Simulation summary

crystal  space group  system  functional  remark  result
Ba2Pd6SbP  R-3m, #166  -  r²SCAN  -  nearest neighbours (Pd–P) 2.32 Å; nearest neighbours (Pd–Sb) 2.64 Å; nearest neighbours (Ba–Pd) 3.40 Å
Zr3Ta  Cmcm, #63  -  r²SCAN  -  permittivity at 633 nm (ε1) -3.7; permittivity at 633 nm (ε2) 18
MnFe14Ga  Pm-3m  -  r²SCAN  -  formation energy -0.01 eV per atom
Ga4Al4Sb5As3  P3m1, #156  -  HSE  -  calculated smallest direct gap 0.253 eV
nickel tellurite (NiTeO3)  R-3, #148  -  r2SCAN+U  -  formation energy -1.21 eV per atom
CoGe2  I4/mcm  (101) surface, 3.8 Å film  BLYP  -  density of states within about 0.2 eV of the Fermi level 0.832 states/eV per atom
Li4SrBi2  R-3m  (10-10) surface, 6.9 Å film  GGA-PBEsol  -  mean distance to the nearest neighbour 2.790 Å; distance between the film's outermost nuclei 7.026 Å; shortest distance between two atoms 2.619 Å
Zr3TiBi2Sb2  P3m1, #156  -  r2SCAN-L  -  volume 25.1 Å³ per atom
aluminum nitride (AlN)  -  S-on-N substitution adjacent to a N interstitial  PBE0  S_N–N_i(+4) has rearranged away from the named sites; S_N–N_i(+4) may not be converged  binding energy (positive if they attract) (S_N(+1) + N_i(+3) → S_N–N_i(+4)) -0.59 eV
Ti2RhAl  I4/mmm, #139  -  r²SCAN  -  absorption of a small sphere in water (400 to 700 nm) 14 μm²/μm³; absorption of a small sphere in water (700 to 1350 nm) 4.3 μm²/μm³
CaLaCo4Si2  P-6m2, #187  -  r²SCAN  -  bulk modulus 92 GPa
MnGeF6  Fm-3m, #225  -  r2SCAN+U  -  mean Bader basin volume (Mn) 9.9 Å³; mean Bader basin volume (Ge) 5.4 Å³; mean Bader basin volume (F) 15.4 Å³